r²SCAN gives Ca2ZrSnN4 (P2/m) a 11 component of the elastic stiffness tensor in Voigt notation of 294 GPa, a 12 component of the elastic stiffness tensor in Voigt notation of 101 GPa, a 13 component of the elastic stiffness tensor in Voigt notation of 74.1 GPa, a 22 component of the elastic stiffness tensor in Voigt notation of 357 GPa, a 23 component of the elastic stiffness tensor in Voigt notation of 71.7 GPa and a 33 component of the elastic stiffness tensor in Voigt notation of 328 GPa.